Computed values

According to r²SCAN, an oxygen interstitial in Ti$_{4}$C$_{3}$N (space group Pm$\bar{3}$m) has a total magnetic moment of the cell with one extra O atom relative to the pristine cell of 0.00 μB.